Calculated properties

Task: estimate the HSE06+D3 result for Ag2InGaS4 [I-4].
Answer: calculated least direct gap 1.93 eV, calculated band gap with spin-orbit coupling 1.93 eV, density 4.92 g/cm³ and energy above competing phases 0 meV/atom

Q: What does r2SCAN+U give for BaCuAs2O7 [P21/c, No. 14]?
A: The calculated least direct gap is 2.69 eV.

Task: estimate the HSE06 result for VO2(M1) [P21/c].
Answer: calculated least direct gap 2.15 eV

Task: estimate the r2SCAN+U+rVV10 result for Rb2MnBrCl5 [I4mm, No. 107].
Answer: calculated least direct gap 0.95 eV